First-principles data

According to a learned potential, on a structure that the potential relaxed and DFT didn't, Hf2TiS3Br3 [Pmmn] has a volume by a learned potential, on a structure that it relaxed and DFT didn't of 22.81 Å³ per atom, a formation energy by a learned potential, on a structure that it relaxed and DFT didn't of -1.619 eV per atom and an energy above rivals by a learned potential, on a structure that it relaxed and DFT didn't of 51 meV per atom.
At the a learned potential, on a structure that the potential relaxed and DFT didn't level, MgIr2Sn2 [P-4c2] shows a volume by a learned potential, on a structure that it relaxed and DFT didn't of 18.23 Å³ per atom, a formation energy by a learned potential, on a structure that it relaxed and DFT didn't of -0.253 eV per atom and an energy above rivals by a learned potential, on a structure that it relaxed and DFT didn't of 118 meV per atom.
At the a learned potential, on a structure that the potential relaxed and DFT didn't level, Ag4S5 [P3m1] shows a volume by a learned potential, on a structure that it relaxed and DFT didn't of 19.72 Å³ per atom, a formation energy by a learned potential, on a structure that it relaxed and DFT didn't of 0.383 eV per atom and an energy above rivals by a learned potential, on a structure that it relaxed and DFT didn't of 432 meV per atom.